First-principles data

Ca2HgNBi [P4/mmm]
functional: PBEsol
conventional cell volume: 108.6 Å³
number of formula units Z: 1
volume per atom: 21.72 Å³

Ge2As2Te5 [P-3m1]
functional: r²SCAN+rVV10
conventional cell volume (9 atoms): 245.6 Å³
volume per atom: 27.29 Å³

Hf4Ta4GeSi8As3SeS3 [Cm]
functional: r²SCAN
conventional cell volume (Z = 2): 794.4 Å³
volume per atom: 16.55 Å³

hexagonal GaInO$_3$ [P6$_3$/mmc]
functional: HSE06+D3
conventional cell volume (10 atoms): 112.6 Å³
volume per atom: 11.26 Å³

ScMg2In4 [Cmmm]
functional: r²SCAN
conventional cell volume (14 atoms): 341.5 Å³
volume per atom: 24.39 Å³

rhombohedral CdHgSe$_2$ [R3m]
functional: PET-OMat-S (machine-learned potential)
conventional cell volume (hexagonal axes): 728.5 Å³
number of formula units Z: 6

rhombohedral NpGd$_6$O$_{12}$ [R$\bar{3}$]
functional: r²SCAN
conventional cell volume (hexagonal axes, 57 atoms): 832.8 Å³
volume per atom: 14.61 Å³

triclinic Ag$_2$KRbCl$_6$ [P$\bar{1}$]
functional: r²SCAN
remark: doubtful: two programs disagree under PBEsol
conventional cell volume: 286.0 Å³
number of formula units Z: 1
volume per atom: 28.60 Å³

triclinic RhPtSBr$_5$ [P$\bar{1}$]
functional: r²SCAN+rVV10
conventional cell volume (16 atoms): 402.2 Å³
volume per atom: 25.14 Å³

monoclinic RhSrSb [P2$_1$/c]
functional: r²SCAN
conventional cell volume: 313.3 Å³
number of atoms in the cell: 12

rhombohedral Hf$_2$CBi [R$\bar{3}$m]
functional: r²SCAN
conventional cell volume (hexagonal axes): 220.4 Å³
number of formula units Z: 3

orthorhombic PbTh [Amm2]
functional: r²SCAN
conventional cell volume: 1115 Å³
number of atoms in the cell: 36

SrYIrO6 [P-31c]
functional: r²SCAN
conventional cell volume: 271.3 Å³
number of formula units Z: 2
volume per atom: 15.07 Å³

trigonal In$_7$Sb$_2$ [P$\bar{3}$1m]
functional: vdW-DF-cx
conventional cell volume (9 atoms): 237.3 Å³

rhombohedral CoPd [R$\bar{3}$m]
functional: LDA
conventional cell volume (hexagonal axes, 6 atoms): 74.37 Å³

FeAl2S4 [P-3m1]
functional: r²SCAN+rVV10
conventional cell volume (7 atoms): 139.3 Å³
volume per atom: 19.90 Å³

GdO2 [C2/m]
functional: HSE06
conventional cell volume: 161.6 Å³
number of atoms in the cell: 12

rhombohedral AlZnCu$_2$Sc$_4$ [R$\bar{3}$m]
functional: r²SCAN
conventional cell volume (hexagonal axes, Z = 3): 433.3 Å³

pyrite-type PdSe$_2$
functional: PBEsol
conventional cell volume: 232.7 Å³
number of formula units Z: 4

cubic ordered Zn$_{0.25}$Cd$_{0.75}$O [P$\bar{4}$3m]
functional: r²SCAN
conventional cell volume (8 atoms): 121.5 Å³
volume per atom: 15.19 Å³

Ag [Fm-3m]
functional: PBEsol
conventional cell volume: 66.46 Å³
number of atoms in the cell: 4

cubic TlF [Fm$\bar{3}$m]
functional: SevenNet-0 (machine-learned potential)
conventional cell volume (8 atoms): 181.9 Å³

MgZr(BO3)2 [R-3]
functional: HSE06
conventional cell volume (hexagonal axes, Z = 3): 297.0 Å³

monoclinic NpCa$_2$O$_5$ [C2/c]
functional: r²SCAN+U
conventional cell volume (Z = 4): 481.3 Å³